Simulation summary

crystal & space group & method & result \\
\hline
La2Cu2AsO2Te & P4mm, tetragonal & r²SCAN & interband ε2 (3 eV) 3.9; interband ε2 (5 eV) 6.0 \\
Ni2PtAu & Pmmm, orthorhombic & r²SCAN & interband ε2 (3 eV) 12; interband ε2 (5 eV) 5.4 \\
ScHfGa2 & Amm2, orthorhombic & r²SCAN & interband ε2 (0.5 eV) 50; interband ε2 (0.75 eV) 34; interband ε2 (1 eV) 25; interband ε2 (1.25 eV) 18; interband ε2 (1.5 eV) 17; interband ε2 (2 eV) 14 \\
Sc2Hf3Al & Cmmm, orthorhombic & r²SCAN & interband ε2 (3 eV) 13; interband ε2 (5 eV) 6.5 \\
BaMg6Sn2 & P4/mmm & r²SCAN & interband ε2 (3 eV) 11; interband ε2 (5 eV) 2.5 \\
Mn2Co4GaGe & R-3m, rhombohedral & r²SCAN & interband ε2 (0.5 eV) 58; interband ε2 (0.75 eV) 22; interband ε2 (1 eV) 15; interband ε2 (1.25 eV) 13; interband ε2 (1.5 eV) 13; interband ε2 (2 eV) 14 \\
SrAgAl3 & I4mm, tetragonal & r²SCAN & interband ε2 (3 eV) 17; interband ε2 (5 eV) 4.1 \\
Pd7SnBi2As2 & I4/mmm, tetragonal & r²SCAN & interband ε2 (0.5 eV) 62; interband ε2 (0.75 eV) 44; interband ε2 (1 eV) 43; interband ε2 (1.25 eV) 49; interband ε2 (1.5 eV) 41; interband ε2 (2 eV) 23 \\
Co2ZnC & R-3m, rhombohedral & r²SCAN & interband ε2 (3 eV) 14; interband ε2 (5 eV) 15 \\
L12 TaRh3 & Pm-3m & r²SCAN & interband ε2 (0.5 eV) 13; interband ε2 (0.75 eV) 21; interband ε2 (1 eV) 41; interband ε2 (1.25 eV) 34; interband ε2 (1.5 eV) 29; interband ε2 (2 eV) 41 \\
BaMg2Zn3 & Cmcm, orthorhombic & r²SCAN & interband ε2 (3 eV) 8.1; interband ε2 (5 eV) 2.7 \\
LaYS2 & R3m, rhombohedral & r²SCAN & interband ε2 (3 eV) 3.0; interband ε2 (5 eV) 4.6 \\
BaCaIn2Sn2 & P-3m1, trigonal & r²SCAN & interband ε2 (0.5 eV) 4.6; interband ε2 (0.75 eV) 7.3; interband ε2 (1 eV) 9.9; interband ε2 (1.25 eV) 15; interband ε2 (1.5 eV) 22; interband ε2 (2 eV) 14 \\
Ge2SbSe3 & P21/m, monoclinic & r²SCAN+rVV10 & interband ε2 (3 eV) 15; interband ε2 (5 eV) 11 \\
MgTaPt6 & P4/mmm, tetragonal & r²SCAN & interband ε2 (0.5 eV) 14; interband ε2 (0.75 eV) 24; interband ε2 (1 eV) 29; interband ε2 (1.25 eV) 41; interband ε2 (1.5 eV) 37; interband ε2 (2 eV) 28 \\
Bi4Te3 & R-3m, rhombohedral & r²SCAN+rVV10 & interband ε2 (0.5 eV) 28; interband ε2 (0.75 eV) 24; interband ε2 (1 eV) 25; interband ε2 (1.25 eV) 26; interband ε2 (1.5 eV) 31; interband ε2 (2 eV) 51 \\
Ta6Mo5Pt & Immm & r²SCAN & interband ε2 (3 eV) 19; interband ε2 (5 eV) 15 \\
LaAuSnS & R-3m, rhombohedral & r²SCAN+rVV10 & interband ε2 (3 eV) 12; interband ε2 (5 eV) 7.5 \\
Mg8Cu2In & C2/m, monoclinic & r²SCAN & interband ε2 (0.5 eV) 146; interband ε2 (0.75 eV) 89; interband ε2 (1 eV) 54; interband ε2 (1.25 eV) 41; interband ε2 (1.5 eV) 27; interband ε2 (2 eV) 14 \\
TiVAl2 & P4/mmm, tetragonal & r²SCAN & interband ε2 (3 eV) 13; interband ε2 (5 eV) 8.4 \\
NbGa2Al & I4/mmm, tetragonal & r²SCAN & interband ε2 (0.5 eV) 8.9; interband ε2 (0.75 eV) 9.2; interband ε2 (1 eV) 11; interband ε2 (1.25 eV) 12; interband ε2 (1.5 eV) 21; interband ε2 (2 eV) 21 \\
BaNd2Mn2O7 & I4/mmm & r²SCAN+U & interband ε2 (0.5 eV) 3.8; interband ε2 (0.75 eV) 3.5; interband ε2 (1 eV) 2.1; interband ε2 (1.25 eV) 7.1; interband ε2 (1.5 eV) 5.2; interband ε2 (2 eV) 2.4 \\
Y3NiPt2 & P21/m, monoclinic & r²SCAN & interband ε2 (0.5 eV) 64; interband ε2 (0.75 eV) 45; interband ε2 (1 eV) 30; interband ε2 (1.25 eV) 25; interband ε2 (1.5 eV) 24; interband ε2 (2 eV) 16 \\
Zr2NiAl8 & P4/mmm, tetragonal & r²SCAN & interband ε2 (0.5 eV) 84; interband ε2 (0.75 eV) 44; interband ε2 (1 eV) 33; interband ε2 (1.25 eV) 28; interband ε2 (1.5 eV) 19; interband ε2 (2 eV) 17 \\
Zr2PtP & P21/m, monoclinic & r²SCAN & interband ε2 (0.5 eV) 44; interband ε2 (0.75 eV) 39; interband ε2 (1 eV) 33; interband ε2 (1.25 eV) 29; interband ε2 (1.5 eV) 18; interband ε2 (2 eV) 16 \\
TaNb5C6 & C2/m & r²SCAN & interband ε2 (3 eV) 8.3; interband ε2 (5 eV) 13 \\
Ca5Sn3 & I4/mcm, tetragonal & r²SCAN & interband ε2 (3 eV) 9.3; interband ε2 (5 eV) 5.7 \\
SrNiPdBi2 & P21/m, monoclinic & r²SCAN & interband ε2 (0.5 eV) 81; interband ε2 (0.75 eV) 53; interband ε2 (1 eV) 33; interband ε2 (1.25 eV) 19; interband ε2 (1.5 eV) 13; interband ε2 (2 eV) 7.1 \\
NiPt2 & I4/mmm, tetragonal & r²SCAN & interband ε2 (3 eV) 12; interband ε2 (5 eV) 5.2 \\
ScMg2ZrAg2Au2 & P-4m2, tetragonal & r²SCAN & interband ε2 (0.5 eV) 75; interband ε2 (0.75 eV) 46; interband ε2 (1 eV) 27; interband ε2 (1.25 eV) 19; interband ε2 (1.5 eV) 13; interband ε2 (2 eV) 12 \\
Mg2ZnSn2 & Ibam, orthorhombic & r²SCAN & interband ε2 (3 eV) 16; interband ε2 (5 eV) 3.0 \\
Ba2Pd4AlSn & P-3m1, trigonal & r²SCAN & interband ε2 (3 eV) 5.7; interband ε2 (5 eV) 4.3 \\